AM05 gives intermetallic Ni$_2$AuAg (space group P2/m) (remark: another spin order may be lower) a M$_{tot}$ of 0.67 μB per formula unit.
rev-vdW-DF2 predicts that phase III KNO$_3$ has a net moment of 0.00 μB/formula unit.